ordered In0.75Al0.25P (No. 215)
functional: r2SCAN
cell volume (8 atoms): 194.2 Å³
volume per atom: 24.27 Å³

AgH2OCl (No. 63)
functional: PBEsol
cell volume (Z = 8): 527.8 Å³